Computed values

Fe4Pt5 (No. 139) was studied in r2SCAN, where its interband ε_2 at 0.5 eV equals 65, its interband ε_2 at 0.75 eV equals 37, its interband ε_2 at 1 eV equals 28, its interband ε_2 at 1.25 eV equals 33, its interband ε_2 at 1.5 eV equals 40 and its interband ε_2 at 2 eV equals 32.

Within r2SCAN+rVV10, cubic Laves phase PrPt2(110) on top of cubic PbSe(110) is found to have a d_min (film–substrate) of 2.76 Å.

Mn4Pt5Ni (P4/mmm) (at 1.5 GPa) was studied in r2SCAN, where its reflectance R at λ = 589 nm equals 58.82 %, its RI at 589 nm equals 2.408, its extinction coefficient at 589 nm equals 3.432, its RI at 193 nm equals 1.367 and its extinction coefficient at 193 nm equals 1.980.

A (001)-oriented surface of VCoP (No. 62) (top layer V, then P) was studied in r2SCAN, where its WF equals 4.09 eV.

P4/mmm BaNb4O6(001) on Pa-3 RuTe2(100) was studied in r2SCAN+rVV10 with HSE06 band edges (remark: this method failed a lab check: a barrier's change between two metals on one substrate), where its Schottky barrier height for electrons equals -0.36 eV and its Schottky barrier height for holes equals 1.06 eV.

BaMg5Bi4 (No. 164) was studied in r2SCAN+rVV10, where its one-dimensional r.m.s. amplitude of vibration of barium atoms at 0 K equals 0.041 Å, its one-dimensional r.m.s. amplitude of vibration of magnesium atoms at 0 K equals 0.067 Å and its one-dimensional r.m.s. amplitude of vibration of bismuth atoms at 0 K equals 0.038 Å.

Within PET-MAD-S 1.6+D3(BJ) (machine-learned potential), Rb2PdF3Cl (No. 38) is found to have a volume of 21.6 Å^3/atom.

A (001)-oriented surface of SrPt2As2 (No. 14) was studied in r2SCAN+rVV10, where its WF equals 4.00 eV.

MgCdSeS (R3m) was studied in r2SCAN+rVV10, where its ΔH_f equals -1.15 eV atom⁻¹.

Within r2SCAN, SmIr2Si2 (No. 139) is found to have a bulk modulus of 180 GPa.

Within LDA, L12 TiPd3 (Pm-3m) (-2.4% biaxial strain in the (111) plane) is found to have a strain energy of 25.27 meV/atom and an average in-plane normal stress (+ tensile, − compressive) of -12.69 GPa.

Within r2SCAN, Pr2W2O9 (No. 14) is found to have an electron effective mass of 4.00 m_e.

Within PBEsol, CaC2 (No. 139) (at 4 GPa) is found to have a relative volume change of -5.813 %.

Y2RhAs2 (No. 194) was studied in r2SCAN, where its calculated density equals 6.51 g cm⁻³.

C8H10N2O6 (P1) (at 4.5 GPa) was studied in evGW0@r2SCAN, where its computed lowest direct bandgap equals 5.383 eV.

LiMoN2 (No. 160) was studied in r2SCAN, where its calculated density equals 5.65 g cm⁻³, its atomisation energy per atom equals 4.82 eV atom⁻¹ and its N(E_F) equals 0.59 per eV per atom.